Compound; Symmetry; Functional; Result
C12H18N8O2; P-1; r²SCAN+rVV10; "conventional cell volume (40 atoms) 358.8 Å³; volume per atom 8.970 Å³"
Ti3Pt3GeSi2; P-62m; DFT-PBE; "conventional cell volume 139.2 Å³; number of formula units Z 1"
Y2SiGeO7; P21/m; DFT-PBEsol; conventional cell volume (22 atoms) 288.4 Å³
CaNi2Sb2; P4/nmm; DFT (r2SCAN); conventional cell volume (Z = 2) 197.0 Å³
InGa2N3; I-4m2; CHGNet 0.3.0 (machine-learned potential); conventional cell volume (12 atoms) 155.6 Å³
WPt2; Cmcm; DFT (r2SCAN); conventional cell volume (12 atoms) 182.5 Å³
YAlO3 (yttrium orthoaluminate); Imma; DFT (r2SCAN); "conventional cell volume 202.2 Å³; number of atoms in the cell 20; volume per atom 10.11 Å³"
LiTlO; R-3m; r²SCAN+D3(BJ); "conventional cell volume (hexagonal axes, 18 atoms) 270.0 Å³; volume per atom 15.00 Å³"
V5B2Si; I4/mcm; DFT-PBEsol; conventional cell volume (32 atoms) 351.0 Å³
W5P4; I4/m; DFT-PBEsol; "conventional cell volume 278.1 Å³; number of formula units Z 2; volume per atom 15.45 Å³"
CaAu2In2; I4/mmm; DFT (r2SCAN); "conventional cell volume 236.9 Å³; number of atoms in the cell 10; volume per atom 23.69 Å³"
TiNi4Ga; F-43m; DFT-PBEsol; "conventional cell volume 284.2 Å³; number of atoms in the cell 24"
NiFe; Pm-3m; DFT-PBE; "conventional cell volume 23.18 Å³; number of formula units Z 1"
Na3Li2F5; R-3m; DFT-PBEsol; "conventional cell volume (hexagonal axes) 318.0 Å³; number of formula units Z 3; volume per atom 10.60 Å³"
TiNiAl; P63/mmc; hybrid DFT (HSE06); "conventional cell volume 81.45 Å³; number of atoms in the cell 6"
BaPdCuSb2; I-4m2; r²SCAN+rVV10; conventional cell volume (Z = 2) 241.2 Å³
MoO3; I-43m; r²SCAN+U; "conventional cell volume 451.8 Å³; number of formula units Z 8"
YTeI; Pmmn; optB88-vdW; "conventional cell volume 229.2 Å³; number of formula units Z 2"
Ca4GeN4; P21/c; DFT (r2SCAN); "conventional cell volume (36 atoms) 553.7 Å³; volume per atom 15.38 Å³"
Zn3S2Se; Immm; MACE-MPA-0 (machine-learned potential); "conventional cell volume 209.6 Å³; number of atoms in the cell 12"
gamma-indium monoselenide; -; DFT (LDA); "conventional cell volume (hexagonal axes) 338.5 Å³; number of formula units Z 6; volume per atom 28.21 Å³"
NaAuHfO3; C2/m; DFT (r2SCAN); conventional cell volume (24 atoms) 354.2 Å³
RbHgScF6; P312; DFT (r2SCAN); conventional cell volume (9 atoms) 173.0 Å³
ZrV3Si2Ge2; Pm; SevenNet-l3i5 (machine-learned potential); conventional cell volume (8 atoms) 120.8 Å³
Pd5HgS; P4/mmm; DFT (r2SCAN); conventional cell volume (7 atoms) 111.0 Å³
TiWO5; I4mm; PET-MAD-S 1.6 (machine-learned potential); "conventional cell volume 241.1 Å³; number of atoms in the cell 14"
BaSnF6 (barium hexafluorostannate); R-3m; PBEsol+D3; conventional cell volume (hexagonal axes, 24 atoms) 359.8 Å³
Ca2SiF8; C2/m; DFT (r2SCAN); conventional cell volume (Z = 2) 269.5 Å³
TaW2MoC4; Pmm2; DFT (r2SCAN); "conventional cell volume 85.19 Å³; number of formula units Z 1"
WB2 (tungsten diboride); R-3m; DFT (r2SCAN); "conventional cell volume (hexagonal axes) 85.86 Å³; number of formula units Z 3"
CoNb2S6; P-1; r²SCAN+rVV10; "conventional cell volume (Z = 2) 342.2 Å³; volume per atom 19.01 Å³"
Sr2MnSbO6; I4/mmm; PBE+U; "conventional cell volume 260.2 Å³; number of atoms in the cell 20; volume per atom 13.01 Å³"